First-principles data

Q: What does DFT (LDA) give for RuSi2 (space group P4/mmm, #123)?
A: The volume is 14.0 Å³ per atom.